First-principles data

[DFT-r2SCAN] La2InSi2 (lanthanum indium silicide) in #55: ρ = 5.81 g/cc, energy above the convex hull of competing phases = -20 meV atom⁻¹, cohesion energy = 4.69 eV/atom, D(EF) = 0.36 per eV per atom
[DFT-r2SCAN] Nd2V2O4(SeO3)4·H2O in #15: ρ = 4.52 g/cc, energy above the convex hull of competing phases = -13 meV atom⁻¹
[DFT-r2SCAN] AgP8I in #11: ρ = 3.30 g/cc, energy above the convex hull of competing phases = 16 meV atom⁻¹, cohesion energy = 3.18 eV/atom
[DFT-PBE] orthorhombic barium hydride: ρ = 4.16 g/cc, energy above the convex hull of competing phases = -510 meV atom⁻¹, cohesion energy = 2.65 eV/atom [expt.: density = 4.16 g/cm³ (orthorhombic, 298 K)]
[DFT-PBEsol] LiY2Si2 (lithium yttrium silicide) in #127: ρ = 3.85 g/cc, D(EF) = 0.61 per eV per atom
[DFT-r2SCAN] Re-Pt compound RePt in #123: ρ = 21.40 g/cc, cohesion energy = 6.58 eV/atom, D(EF) = 0.99 per eV per atom
[DFT-r2SCAN] ScPd2 in Immm: ρ = 8.57 g/cc, cohesion energy = 4.88 eV/atom, D(EF) = 0.51 per eV per atom
[r2SCAN+rVV10] KNaTe in P63/mmc: ρ = 3.24 g/cc, energy above the convex hull of competing phases = 42 meV atom⁻¹, cohesion energy = 2.68 eV/atom
[r2SCAN+rVV10] NaIn2Cl3 (sodium indium chloride) in #139: ρ = 3.52 g/cc, energy above the convex hull of competing phases = 66 meV atom⁻¹, cohesion energy = 3.04 eV/atom
[DFT-r2SCAN] Cu2ZnSnSe4 in I-42m: ρ = 5.63 g/cc, energy above the convex hull of competing phases = 8 meV atom⁻¹, cohesion energy = 3.30 eV/atom, D(EF) = 0.00 per eV per atom [expt.: density = 5.67 g/cm³ (stannite, 298 K)]
[DFT-r2SCAN] Fe-Rh-Ir compound FeRhIr in #123: ρ = 14.46 g/cc, energy above the convex hull of competing phases = 63 meV atom⁻¹, cohesion energy = 5.84 eV/atom, D(EF) = 0.67 per eV per atom
[r2SCAN+rVV10] Sb2Te2Se in #11: ρ = 5.97 g/cc, energy above the convex hull of competing phases = 16 meV atom⁻¹, cohesion energy = 2.84 eV/atom